| Crystal | Symmetry | System | Functional | Theoretical band gap [eV] | expt. |
|---|---|---|---|---|---|
| Cr8TiHf3 | P3m1 | - | DFT-r2SCAN | 0.00 | - |
| Ni4MnTa | F-43m | - | DFT-r2SCAN | 0.00 | - |
| EuGeRuO6 | P312 | - | DFT-HSE06 | 2.54 | - |
| zinc-blende beryllium oxide | - | - | DFT-HSE06 | 8.70 | BeO (P63mc): band gap 10.6 eV |
| Mg2PoSe | I-42d | - | r2SCAN+rVV10 | 2.14 | - |
| KTl2Np3O12 | R-3m | - | DFT-HSE06 | 2.29 | - |
| ilmenite-type zinc metagermanate | R-3 | shear strain of +1.5% between the [1-100] and [0001] directions | DFT (LDA) | 2.52 | - |
| C14H16CoO9 | P-1 | - | DFT-HSE06 | 3.67 | - |
| InCuY2Te4 | Cmcm | - | DFT-HSE06 | 0.77 | - |
| MnRb2F5 | P4/mmm | - | r2SCAN+U | 2.27 | - |
| TiAgKTe3 | P21/m | - | DFT-HSE06 | 0.44 | - |
| TiVMo2O6 | R3 | +2.4% biaxial strain in the (0001) plane | GAM | 0.00 | - |